Calculated properties

AlGaPSb (Pmm2, #25)
functional: PBEsol
cell volume: 97.34 Å³
number of atoms in the cell: 4

rubidium germanium trichloride (R-3, #148)
functional: PET-MAD-S 1.6 (machine-learned potential)
cell volume V (hexagonal axes): 1124 Å³
number of formula units Z: 6

Ag₄GaIn₂ (P3m1, #156)
functional: r2SCAN
conventional cell volume: 133.6 Å³
number of atoms in the cell: 7

Mo (Fm-3m)
functional: EAM (force field)
cell volume V: 69.90 Å³
number of atoms in the cell: 4

In2TeS (P3m1)
functional: r2SCAN+D3(BJ)-ATM
volume of the unit cell: 249.4 Å³
number of atoms in the cell: 8
volume per atom: 31.17 Å³

AsCs₂Rb (Fm-3m, #225)
functional: vdW-DF3-opt1
unit-cell volume (Z = 4): 629.8 Å³

AlAs₄B₃ (Imm2, #44)
functional: PET-OMat-S+D3(BJ) (machine-learned potential)
unit cell volume: 318.6 Å³
number of atoms in the cell: 16
volume per atom: 19.91 Å³

CdPb₄Se₃Te₂ (C2/m, #12)
functional: PBEsol
conventional cell volume: 578.9 Å³
number of atoms in the cell: 20

PbRh₂Te (P-6m2, #187)
functional: r2SCAN
cell volume V (Z = 1): 80.64 Å³
volume per atom: 20.16 Å³

CdO₂Zn (R3m, #160)
functional: r2SCAN
unit cell volume (hexagonal axes): 333.3 Å³
number of atoms in the cell: 24

hexagonal MnCoGe (P63/mmc)
functional: r2SCAN
unit-cell volume (6 atoms): 76.28 Å³
volume per atom: 12.71 Å³

As₂NiS₄ (Pnma, #62)
functional: r2SCAN+rVV10
unit cell volume (Z = 4): 576.8 Å³